Calculated properties

At the r2SCAN level, Zr2N2Po [P63/mmc, hexagonal] shows a phonon mean free path at 50% cumulative lattice thermal conductivity at room temperature (BTE, r2SCAN) of 34.2 nm and a four-phonon contribution to the total scattering rate of heat-carrying phonons at room temperature (BTE, r2SCAN) of 4.4 %.